First-principles data

We ran r²SCAN on orthorhombic titanium tungsten germanide TiW$_{5}$Ge$_{2}$ [Pmma] and found that its rigidity modulus is 119 GPa and its Young's modulus of elasticity is 305 GPa. We ran r²SCAN on MgSO4 [R-3c] (no spin) and found that its density ρ is 2.76 g cm⁻³ and its cohesive energy per atom is 4.77 eV per atom. When MgSO4 (phase not stated) is measured, the density is 2.96 g/cm³ and the cohesive energy is 2708.1 kJ/mol (enthalpy of atomisation at 298 K). When a (110)-oriented surface of tetragonal CaAg$_{5}$In intermetallic [I$\bar{4}$m2] is calculated with r²SCAN, the surface energy γ is 0.79 J/m2. When the neutral $\mathrm{V_{Au}}$ defect (next to 1 Ag, 5 Au, 3 In and 1 Sb) in monoclinic gold silver indium antimonide Au$_{6}$AgIn$_{2}$Sb [Cm] (30-atom cell) is calculated with HSE, the N(E) within ~0.4 eV of E$_{F}$ is 0.274 states/eV per atom. When melilite-type Ba$_{2}$FeGe$_{2}$O$_{7}$ is calculated with r2SCAN+U, the electron eff. mass (ab plane) is 0.45 m_0 and the effective electron mass in the c direction is 0.47 m_0. When hexagonal francium iridium oxide FrIrO$_{3}$ [P6$_{3}$/mmc] is calculated with r²SCAN (remark: metallic, and in good metals electrons carry most of the heat), the K/G is 2.27, the longitudinal sound velocity is 2.82 km/s, the transverse acoustic velocity is 1.49 km/s, the average elastic wave velocity v$_{m}$ is 1.66 km/s, the θ$_{D}$ is 186 K and the glass limit of κ$_{lat}$ is 0.45 W m⁻¹ K⁻¹. When C2/m Gd$_{3}$BiO$_{3}$(100)/Fm$\bar{3}$m PbTe(110) is calculated with r2SCAN+rVV10, the W$_{sep}$ is 0.731 J/m2, the shortest nearest-neighbour distance across the interface is 2.48 Å and the dipole-induced potential shift at the interface is -0.839 eV. We ran r²SCAN on a (001)-oriented surface of CrB-type YCo [Cmcm] (YCo termination above YCo) and found that its workfunction is 3.24 eV. We ran HSE on tetragonal CsRb$_{2}$Ga$_{9}$ intermetallic [I$\bar{4}$m2] and found that its calculated energy band gap is 0.48 eV. When monoclinic NaTm(SO$_{4}$)$_{2}$ [P2$_{1}$/m] is calculated with HSE, the electronic dielectric constant is 2.52, the refractive index is 1.59, the optical birefringence is 0.057, the normal-incidence reflectivity from ε$_{∞}$ is 0.052 and the electronic polarizability is 12.0 Å³ per formula unit. We ran r²SCAN on YHfNi2P2 [P63/mmc] and found that its D(E$_{F}$) with spin-orbit interaction is 0.40 per eV per atom and its cohesive energy with SOC is 5.57 eV per atom. We ran r2SCAN+rVV10 on CmBr2F [R3m] and found that its energy above the convex hull is 0.0 meV/atom, its cohesive energy per atom is 4.82 eV per atom, its density ρ is 7.01 g cm⁻³, its total magnetization is 7 μB per formula unit and its formation enthalpy with spin-orbit coupling is -2.799 eV per atom. We ran r2SCAN + SOC on In2Te2S [C2/m] and found that its 900 K thermoelectric power (TEP) without doping is -459 uV/K. When orthorhombic Ga$_{2}$Al$_{2}$As$_{3}$Bi [Fmm2] is calculated with PET-MAD-S 1.6 (machine-learned potential), the bulk modulus B$_{0}$ is 60 GPa. We ran HSE on tetragonal CuAlBr$_{4}$ (cuprous aluminum tetrabromide) [I$\bar{4}$] and found that its bulk modulus B$_{0}$ is 7 GPa. When tetragonal Ta$_{7}$Ni intermetallic [I4/mmm] is calculated with PET-OMat-S (machine-learned potential), the volume is 17.4 Å3/atom.